Simulation summary

Within r2SCAN, La5B4N9 (space group Pbcm) is found to have a cell volume of 954.0 Å³, a number of formula units Z of 4 and a volume per atom of 13.25 Å³.
Within PBEsol, TaHfMo$_2$P$_4$ (space group Amm2, No. 38) is found to have a cell volume V (Z = 2) of 243.7 Å³.